| formula | symmetry | method | result |
|---|---|---|---|
| orthorhombic BeRb$_{2}$F$_{4}$ | Fddd | r2SCAN meta-GGA | volume of the conventional unit cell (Z = 8) 1019 Å³ |
| orthorhombic Hg$_{4}$Ca$_{3}$Ba$_{3}$ | Amm2 | GGA-PBEsol | volume of the conventional unit cell 703.1 Å³; number of formula units Z 2; volume per atom 35.15 Å³ |
| demicheleite-(Br) (BiSBr) | - | r2SCAN+rVV10 | volume of the conventional unit cell (12 atoms) 328.2 Å³ |
| rhombohedral ZrSrN$_{2}$ | R$\bar{3}$m | r2SCANh | volume of the conventional unit cell (hexagonal axes) 174.0 Å³; number of atoms in the cell 12 |
| monoclinic CdCuCsI$_{6}$ | P2 | r2SCAN+rVV10 | volume of the conventional unit cell (Z = 1) 380.1 Å³ |
| monoclinic Ni$_{2}$Co$_{3}$Si$_{10}$ | C2/m | PET-OMat-S (machine-learned potential) | volume of the conventional unit cell (30 atoms) 387.2 Å³ |
| Au2CdGeSe2Te2 | Fmm2 | GGA-PBEsol | volume of the conventional unit cell 901.5 Å³; number of atoms in the cell 32 |
| tetragonal CaLiRbTe$_{2}$ | I$\bar{4}$m2 | r2SCAN meta-GGA | volume of the conventional unit cell 372.8 Å³; number of atoms in the cell 10; volume per atom 37.28 Å³ |
| AlO | Immm | HSE06 hybrid DFT | volume of the conventional unit cell 100.4 Å³; number of atoms in the cell 8 |
| rhombohedral TiP$_{2}$S$_{6}$ | R3 | r2SCAN+rVV10 | volume of the conventional unit cell (hexagonal axes, 27 atoms) 595.9 Å³; volume per atom 22.07 Å³ |
| dolomite MgCaC$_{2}$O$_{6}$ | R$\bar{3}$ | MACE-MPA-0 (machine-learned potential) | volume of the conventional unit cell (hexagonal axes) 330.8 Å³; number of formula units Z 3; volume per atom 11.03 Å³ |
| trigonal W$_{3}$NbCN$_{3}$ | P3m1 | PET-OMat-S (machine-learned potential) | volume of the conventional unit cell 85.18 Å³; number of formula units Z 1 |
| trigonal GaGeP | P3m1 | r2SCAN+SOC | volume of the conventional unit cell (Z = 2) 126.8 Å³; volume per atom 21.13 Å³ |
| Nb3Al | Cmcm | r2SCAN meta-GGA | volume of the conventional unit cell (Z = 4) 279.2 Å³ |
| orthorhombic Sn$_{4}$Pd | Ccce | GGA-PBEsol | volume of the conventional unit cell (Z = 4) 470.5 Å³ |
| tetragonal Au$_{5}$Ir$_{3}$ | P4/mmm | r2SCAN meta-GGA | volume of the conventional unit cell (Z = 1) 130.0 Å³ |